Simulation summary

| Compound | Symmetry | Functional | Remark | Result |
|---|---|---|---|---|
| Al2Ga2As3Sb | Amm2 | r2SCAN+SOC | - | unit cell volume 389.7 Å³; number of atoms in the cell 16 |
| LaYO3 | C2/m | DFT (PBEsol) | - | volume of the unit cell 294.5 Å³; number of formula units Z 4; volume per atom 14.72 Å³ |
| orthorhombic Ag2AuRhS4 | Pbam | r2SCAN meta-GGA | - | unit cell volume 313.9 Å³; number of atoms in the cell 16 |
| cubic Au3VTe4 | P-43m | r2SCAN+rVV10 | - | cell volume V 235.6 Å³; number of formula units Z 1 |
| Al3As2Bi | I-4m2 | PET-OMAD-S (machine-learned potential) | - | unit cell volume (Z = 2) 307.0 Å³ |
| tetragonal ScZrPd6 | P4/mmm | r2SCAN meta-GGA | - | cell volume V (8 atoms) 126.5 Å³ |
| NaCo3Ru4O12 | Im-3 | r2SCAN meta-GGA | - | cell volume V (40 atoms) 403.6 Å³ |
| monoclinic Mo4S3Se2Te3 | Pm | PBE+D3(BJ) | - | unit cell volume 245.6 Å³; number of formula units Z 1; volume per atom 20.46 Å³ |
| tetragonal Hf2NbCN2 | I4mm | DFT (PBEsol) | - | unit cell volume 136.4 Å³; number of formula units Z 2 |
| orthorhombic TiSSe | I212121 | GFN1-xTB (tight binding) | doubtful: it relaxed to a cell whose proportions differ from the given one's by over 8% | volume of the conventional unit cell (12 atoms) 279.9 Å³ |
| monoclinic NbSnTe4 | C2/m | rev-vdW-DF2 | - | volume of the conventional unit cell 357.2 Å³; number of formula units Z 2 |
| Li2MgZnAs2 | P-4m2 | PET-OMat-S (machine-learned potential) | - | unit-cell volume 113.0 Å³; number of formula units Z 1 |
| orthorhombic WMoS4 | Pmma | r2SCAN+D3(BJ) | - | volume of the unit cell 215.0 Å³; number of atoms in the cell 12 |
| hexagonal RuB | P-6m2 | HSE06 hybrid DFT | - | cell volume V (2 atoms) 19.72 Å³; volume per atom 9.859 Å³ |
| tetragonal BaRh2AsP | I4mm | HISS | - | conventional cell volume 200.8 Å³; number of formula units Z 2 |
| Sc6YN7 | R-3m | PET-OMAD-S (machine-learned potential) | - | cell volume V (hexagonal axes, 42 atoms) 486.2 Å³; volume per atom 11.58 Å³ |
| cubic LiScPd2 | Fm-3m | r2SCAN meta-GGA | - | unit cell volume (Z = 4) 251.4 Å³ |
| triclinic Sc(OH)Br2·5H2O | P-1 | r2SCAN+rVV10 | - | unit-cell volume 450.0 Å³; number of atoms in the cell 40; volume per atom 11.25 Å³ |
| trigonal WAlSi | P3212 | r2SCAN meta-GGA | - | unit cell volume (9 atoms) 127.4 Å³; volume per atom 14.16 Å³ |
| elpasolite Rb2KGaF6 | Fm-3m | WC | - | cell volume V (40 atoms) 671.5 Å³; volume per atom 16.79 Å³ |
| orthorhombic TcOCl2·2H2O | I222 | r2SCAN+rVV10 | - | unit cell volume (Z = 2) 247.6 Å³; volume per atom 12.38 Å³ |
| orthorhombic In2VO5 | Pna21 | r2SCAN+U | - | unit cell volume (Z = 4) 374.7 Å³ |
| tetragonal BaSr2Zr2O7 | I4/mmm | r2SCAN meta-GGA | - | unit cell volume 366.2 Å³; number of formula units Z 2; volume per atom 15.26 Å³ |
| orthorhombic Pb4SSe2Te | Fmmm | GFN1-xTB (tight binding) | - | volume of the conventional unit cell 846.7 Å³; number of formula units Z 4 |
| cubic Cs2GeF6 | Fm-3m | DFT (PBEsol) | - | unit cell volume (Z = 4) 714.9 Å³ |
| triclinic MnAl7Ru8O32 | P-1 | HSE06 hybrid DFT | - | unit cell volume 467.0 Å³; number of formula units Z 1 |
| MoCo2Zn | Fm-3m | r2SCAN meta-GGA | - | volume of the conventional unit cell (16 atoms) 197.3 Å³ |
| orthorhombic Zn5S2Te3 | Imm2 | r2SCAN meta-GGA | - | unit cell volume 493.5 Å³; number of formula units Z 2 |
| rhombohedral VWZr2C4 | R-3m | PET-MAD-S 1.6 (machine-learned potential) | - | conventional cell volume (hexagonal axes) 269.5 Å³; number of formula units Z 3 |
| monoclinic Pb2BiSbS6 | C2/m | DFT (PBE) | - | unit-cell volume 531.7 Å³; number of atoms in the cell 20 |
| orthorhombic V3CuAg | Cmcm | DFT (PBEsol) | - | conventional cell volume 268.8 Å³; number of atoms in the cell 20 |
| tetragonal LaSbTe | P4/nmm | PET-OMat-S (machine-learned potential) | - | volume of the unit cell (Z = 2) 188.6 Å³; volume per atom 31.44 Å³ |